{"formula": "Ba2CuO2F2", "sg": "I4/mmm, #139", "case": "+5.4% shear strain between [110] and [001]", "xc": "DFT (r2SCAN)", "density of states within about 0.2 eV of the Fermi level [states/eV per atom]": 0.105, "energy relative to the unstrained cell [meV/atom]": 3.781, "shear stress [GPa]": 1.405}